Formula	Space group	Case	Theory	Remark	Result
CaAu₂F₁₂	P4̄m2	holes	r2SCAN + spin-orbit coupling	-	thermopower at 600 K for a doping level of 1e+18 cm⁻³ 782 μV K⁻¹; thermopower at 600 K for a doping level of 1e+19 cm⁻³ 584 μV K⁻¹; thermopower at 600 K for a doping level of 1e+20 cm⁻³ 386 μV K⁻¹; thermopower at 600 K for a doping level of 1e+21 cm⁻³ 191 μV K⁻¹
Y4MgSe7	Cm	electrons	HSE06 + spin-orbit coupling	-	thermopower at 600 K for a doping level of 1e+18 cm⁻³ -532 μV K⁻¹; thermopower at 600 K for a doping level of 1e+19 cm⁻³ -335 μV K⁻¹; thermopower at 600 K for a doping level of 1e+20 cm⁻³ -148 μV K⁻¹
Ba₂GaSbO	P2₁/m	holes	r2SCAN + spin-orbit coupling	The undoped crystal's own electrons and holes change the coefficient by 10 μV/K or more up to 10¹⁹ per cm³ at 600 K and up to 10²⁰ at 900 K, and the second set's often at heavier doping and lower temperature too. Those values, of which some even have their sign reversed, hang on the gap, and on giving electrons and holes the same relaxation time. r2SCAN usually makes a gap too narrow. HSE06 gives these bands a gap of 0.51 eV	thermopower at 600 K for a doping level of 1e+19 cm⁻³ 364 μV K⁻¹; thermopower at 600 K for a doping level of 1e+20 cm⁻³ 209 μV K⁻¹; thermopower at 600 K for a doping level of 1e+21 cm⁻³ 52 μV K⁻¹
Cu₂B₂Se₃S	C2	holes	r2SCAN + spin-orbit coupling	-	thermopower at 600 K for a doping level of 1e+18 cm⁻³ 566 μV K⁻¹; thermopower at 600 K for a doping level of 1e+19 cm⁻³ 371 μV K⁻¹; thermopower at 600 K for a doping level of 1e+20 cm⁻³ 200 μV K⁻¹; thermopower at 600 K for a doping level of 1e+21 cm⁻³ 110 μV K⁻¹